DFT results

* hafnium titanium nitride (Hf₅TiN₅) [C2/m]: r2SCAN+DMFT at 600 K, paramagnetic mass enhancement by DMFT 1.08, electronic heat capacity coefficient γ by DMFT, per formula unit 9.0 mJ/(mol K²), instantaneous local moment by DMFT 1.42 μB, lasting local moment by DMFT 0.12 μB, paramagnet's gap by DMFT 0.0 eV